Computed values

Formula; Space group; Functional; Result
ScZr2C3; P-3m1; r²SCAN; "unit-cell volume 78.00 Å³; number of atoms in the cell 6"
tetragonal SrTiO3; I4/mcm; PBEsol+U; "unit cell volume 239.8 Å³; number of atoms in the cell 20; volume per atom 11.99 Å³"
YLuNb2O8; Cm; r²SCAN; "volume of the unit cell 360.9 Å³; number of formula units Z 2"
Ru4Cu; I4/m; r²SCAN; "conventional cell volume 132.9 Å³; number of atoms in the cell 10"
GaAlTe2; R3m; r2SCAN+rVV10; "volume of the conventional unit cell (hexagonal axes) 369.2 Å³; number of formula units Z 3"
Sn2STe; Cm; PW91; "cell volume 233.6 Å³; number of formula units Z 2"
calcite calcium carbonate; -; r²SCAN; unit-cell volume (hexagonal axes, 30 atoms) 367.8 Å³
TiZr2S3Se3; P3m1; LDA; "cell volume 188.5 Å³; number of atoms in the cell 9"
V5O8(PO4)3; P4/n; HSE06; "conventional cell volume 730.8 Å³; number of formula units Z 2"
alpha-Ga2O3; R-3c; PBEsol+D3(BJ); cell volume V (hexagonal axes, 30 atoms) 291.8 Å³
Sm2Zn7As7; R3m; r²SCAN; volume of the conventional unit cell (hexagonal axes, 48 atoms) 1053 Å³
Pd3Tl2SeS; R3m; r2SCAN+SOC; "volume of the conventional unit cell (hexagonal axes, Z = 3) 431.7 Å³; volume per atom 20.56 Å³"
NaCrSe2; R-3m; SevenNet-0 (machine-learned potential); "unit-cell volume (hexagonal axes) 253.1 Å³; number of atoms in the cell 12"
Li5FeN3; Cc; r²SCAN; conventional cell volume (36 atoms) 322.6 Å³
bismuth tantalate (BiTaO4); P-4m2; PET-OMat-S (machine-learned potential); "unit cell volume 76.13 Å³; number of atoms in the cell 6; volume per atom 12.69 Å³"
Ga6Al2TeSe7; P3m1; r2SCAN+D3(BJ); volume of the unit cell (16 atoms) 404.4 Å³
TiP-type HfP; P63/mmc; MACE-MPA-0 (machine-learned potential); unit cell volume (8 atoms) 143.0 Å³
Zr4InO2Se; P-6m2; PBEsol; "unit cell volume 130.8 Å³; number of atoms in the cell 8"
K3AlGa2O6; C2/m; MACE-MPA-0 (machine-learned potential); unit-cell volume (Z = 2) 292.5 Å³
gamma-TiCu; P4/nmm; PET-OMAD-S (machine-learned potential); "unit-cell volume (4 atoms) 55.27 Å³; volume per atom 13.82 Å³"
MnAlCl6; P1; r2SCAN+rVV10; "unit-cell volume 180.7 Å³; number of formula units Z 1; volume per atom 22.59 Å³"
In2GaAlAs2P2; Cm; r²SCAN; "conventional cell volume (16 atoms) 386.8 Å³; volume per atom 24.17 Å³"
InGa2B2Bi5; R3m; PBEsol; "unit cell volume (hexagonal axes) 843.7 Å³; number of atoms in the cell 30"
NiZnGa2; P-3m1; PBEsol; "unit cell volume 62.29 Å³; number of formula units Z 1"